Calculated properties

Task: estimate the LDA result for VSb3Se8 [R-3m].
Answer: M_tot per f.u. 1.00 μ_B

Q: What does r2SCAN give for tetragonal In6PtBa [P4/mmm, no. 123]?
A: The net moment per formula unit is 0.00 μB.

Q: What does r2SCAN give for monoclinic Bi2BaCs [C2/m, no. 12]?
A: The M_tot per f.u. is 0.00 μ_B.

Task: estimate the HSE06 result for monoclinic PdNiCo4Fe6 [C2/m, no. 12] (remark: doubtful: it relaxed to a cell whose proportions differ from the given one's by over 8%; another spin order may be lower).
Answer: magnetic moment 29.39 μB/formula unit

Task: estimate the r2SCANh result for defect chalcopyrite cadmium gallium telluride [I-4, no. 82].
Answer: total spin moment per formula unit 0.00 μB

Task: estimate the r2SCAN+U result for Sr8Cu7CdF32 [Immm] (remark: the magnetic order is undecided).
Answer: net moment 1.00 μB/formula unit

Task: estimate the r2SCAN result for Li2NiSi [F-43m].
Answer: total magnetic moment 0.00 μB/formula unit

Q: What does r2SCAN give for cubic Sn4ZnCu3Lu4 [P-43m, no. 215]?
A: The total spin moment is 0.00 μB/formula unit.

Q: What does r2SCAN+rVV10 give for monoclinic C4H4BrCuO4PS [P21/c, no. 14]?
A: The net moment per formula unit is 0.00 μB.

Q: What does r2SCAN give for rhombohedral ErCsS2 [R-3m, no. 166] (remark: other calculations of this phase find no net moment)?
A: The magnetic moment per formula unit is 3.0 μB.

Task: estimate the r2SCAN result for triclinic K3GeO3NH2 [P-1, no. 2].
Answer: total spin moment per formula unit 0.00 μB

Q: What does PBEsol give for rhombohedral AlLu3S6 [R3, no. 146]?
A: The total spin moment per formula unit is 0.00 μB.

Task: estimate the r2SCANh result for tetragonal BeAg2GeS4 [I-4, no. 82].
Answer: magnetic moment 0.00 μB per formula unit

Q: What does r2SCAN give for orthorhombic Cd2Ac [Imma, no. 74]?
A: The total magnetic moment per formula unit is 0.00 μB.

Q: What does r2SCAN give for half-Heusler CoNbGe?
A: The net moment per formula unit is 0.00 μB.

Task: estimate the PBE result for cubic ZnNiNbLi [F-43m, no. 216].
Answer: net magnetic moment 0.00 μB per formula unit

Q: What does PBEsol give for NaScF4 [P4/nbm]?
A: The M_tot per f.u. is 0.00 μ_B.

Task: estimate the LDA result for hexagonal Co6NiGe [P-6m2, no. 187] (remark: another spin order may be lower).
Answer: total spin moment per formula unit 8.56 μB

Task: estimate the r2SCAN+rVV10 result for tetragonal HgTl4I2Br4 [P4/mnc, no. 128].
Answer: magnetic moment per formula unit 0.00 μB

Task: estimate the r2SCAN+rVV10 result for AgS2 [P21/c].
Answer: total magnetic moment per formula unit 0.00 μB

Task: estimate the r2SCAN+rVV10 result for tetragonal UMnOTe [P4/nmm, no. 129].
Answer: magnetic moment 1.0 μB per formula unit

Q: What does r2SCAN+rVV10 give for Cu2MgGeTe4 [I-42m]?
A: The magnetic moment is 0.00 μB per formula unit.

Task: estimate the HSE06 result for monoclinic NpNaKCl6 [Cm, no. 8] (remark: another spin order may be lower).
Answer: total magnetization 3.00 μB per formula unit

Q: What does r2SCAN give for tetragonal AgRhDy2 [P4/mmm, no. 123] (remark: 4f moments left out)?
A: The net moment is 0.00 μB/formula unit.